Simulation summary

crystal; symmetry; theory; colour parameter L*; CIE 1976 a* coordinate; CIE b*; C*_ab
intermetallic BaNi; P6₃/mmc, No. 194; r2SCAN+rVV10; 73; -2; 0.00; 2